DFT results

Formula  Symmetry  System  Theory  Theoretical electronic band gap [eV]
TaTi2S2Se4  Cm  on the lattice of TaSn2S2Se4  r2SCAN+D3(BJ)  0.00
strontium gallium zirconium oxide (Sr3Ga2ZrO8)  P-3m1  -  hybrid DFT (HSE06)  5.12
barium hafnium oxide (Ba2Hf3O8)  C2/m  -  PBE0  6.44
NaBa2B17C  Cm  -  hybrid DFT (HSE06)  0.80
TiNb4Al  P21/m  -  DFT (r2SCAN)  0.00
Ru-Co-Ni-Al compound RuCoNiAl3  P4mm  +2% biaxial strain in the (110) plane, other dimensions held  WC  0.00
calcium silver tin arsenide (Ca3Ag2Sn2As4)  P-3m1  +0.5% biaxial strain in the (0001) plane  hybrid DFT (HSE06)  0.00
BiSb2Se5  Pbam  no spin  r2SCAN+rVV10  0.79